Simulation summary

At the PET-OMAD-S (machine-learned potential) level, orthorhombic PtSi in Pnma shows a unit cell volume of 118.9 Å³, a number of formula units Z of 4 and a volume per atom of 14.87 Å³.
According to DFT (LDA), In2Ga3P2Sb3 in Imm2 has a unit-cell volume of 532.2 Å³, a number of atoms in the cell of 20 and a volume per atom of 26.61 Å³.
At the DFT-PBEsol level, Ir2PdNiGe4 in Pm shows a unit cell volume of 120.0 Å³ and a number of atoms in the cell of 8.
According to DFT-PBEsol, monoclinic Sc<sub>3</sub>AlIn<sub>2</sub>N<sub>6</sub> in No. 12 has a unit cell volume of 267.6 Å³, a number of atoms in the cell of 24 and a volume per atom of 11.15 Å³.
At the PET-OMat-S+D3(BJ) (machine-learned potential) level, trigonal W<sub>3</sub>MoS<sub>2</sub>Se<sub>6</sub> in No. 156 shows a unit cell volume of 231.7 Å³ and a number of formula units Z of 1.
At the DFT-PBEsol level, hexagonal BaPdO<sub>3</sub> in No. 186 shows a unit-cell volume of 147.8 Å³ and a number of formula units Z of 2.
According to DFT-r2SCAN, tetragonal CaAu<sub>5</sub>Zn in No. 119 has a unit cell volume of 264.6 Å³, a number of formula units Z of 2 and a volume per atom of 18.90 Å³.
At the LDA+U level, Ba2Sr4TiO8 in I4/mmm shows a unit-cell volume (30 atoms) of 517.8 Å³.
According to DFT-r2SCAN, tetragonal Ca<sub>27</sub>CrO<sub>9</sub>(O<sub>2</sub>)<sub>22</sub> in No. 107 has a unit cell volume of 2044 Å³ and a number of atoms in the cell of 162.
At the r2SCAN+rVV10 level, monoclinic Rb<sub>2</sub>Sc<sub>2</sub>InTe<sub>6</sub> in No. 12 shows a cell volume V (22 atoms) of 793.8 Å³.
At the r2SCAN+D3(BJ) level, Ag2ZrCl6 in R-3 shows a cell volume V (hexagonal axes) of 657.3 Å³ and a number of atoms in the cell of 27.
According to DFT-PBEsol, monoclinic SrV<sub>2</sub>O<sub>6</sub> in No. 12 has a volume of the conventional unit cell (18 atoms) of 231.6 Å³.
According to DFT-r2SCAN, rhombohedral Li<sub>2</sub>TaAsO<sub>6</sub> in No. 146 has a conventional cell volume (hexagonal axes, Z = 3) of 284.8 Å³.
According to PET-OMAD-S (machine-learned potential), cubic Au<sub>2</sub>Na in No. 227 has a unit cell volume (24 atoms) of 473.8 Å³.
According to r2SCAN+rVV10, monoclinic NbTeIBr<sub>2</sub> in No. 13 has a volume of the unit cell of 642.2 Å³, a number of atoms in the cell of 20 and a volume per atom of 32.11 Å³.
At the DFT-r2SCAN level, BaZn2Sn2 in P4/nmm shows a unit-cell volume (Z = 2) of 255.9 Å³.